MnGeTe4 [P2/m] by r2SCAN+rVV10 => volume of the conventional unit cell 164.5 Å³, number of formula units Z 1
orthorhombic W$_7$Al [Cmmm] by GFN1-xTB (tight binding) => volume of the conventional unit cell (Z = 2) 269.2 Å³
cubic Pd$_3$Lu [Pm-3m] by PBEsol => volume of the conventional unit cell (4 atoms) 64.29 Å³
orthorhombic Zn$_4$HgSe$_4$Te [Imm2] by Stillinger-Weber (force field) => volume of the conventional unit cell 499.2 Å³, number of formula units Z 2
trigonal AlSiS$_3$ [P-31m] by SevenNet-0 (machine-learned potential) => volume of the conventional unit cell (10 atoms) 200.6 Å³
tetragonal PtBa$_2$SiO$_6$ [P4$_1$] by r2SCAN => volume of the conventional unit cell 735.2 Å³, number of formula units Z 4
MAX-phase GaTi$_2$C by r2SCAN => volume of the conventional unit cell 108.9 Å³, number of atoms in the cell 8, volume per atom 13.61 Å³
Ba3P2 [P-3m1] by PET-OMat-S (machine-learned potential) => volume of the conventional unit cell 182.6 Å³, number of formula units Z 1
C12H24CaCl2N6O7 [C2] by r2SCAN+rVV10 => volume of the conventional unit cell 988.0 Å³, number of formula units Z 2
TiMo3 [Immm] by EAM (force field) => volume of the conventional unit cell 128.0 Å³, number of atoms in the cell 8, volume per atom 16.01 Å³
rock-salt gadolinium monoarsenide by r2SCAN+D3(BJ) => volume of the conventional unit cell 200.3 Å³, number of atoms in the cell 8
orthorhombic LiLaPbSeTe$_2$ [Cmcm] by PBEsol => volume of the conventional unit cell 692.8 Å³, number of atoms in the cell 24
trigonal MgTe (magnesium telluride) [P3m1] by PET-MAD-S 1.6 (machine-learned potential) => volume of the conventional unit cell 405.5 Å³, number of formula units Z 6, volume per atom 33.79 Å³
Ag5Au3 [P2/m] by MACE-MPA-0 (machine-learned potential) => volume of the conventional unit cell (Z = 1) 143.8 Å³
cubic GaAuZr [F-43m] by rSCAN => volume of the conventional unit cell 245.6 Å³, number of formula units Z 4
trigonal BeCaAsH [P3m1] by r2SCAN+SOC => volume of the conventional unit cell (Z = 1) 58.49 Å³, volume per atom 14.62 Å³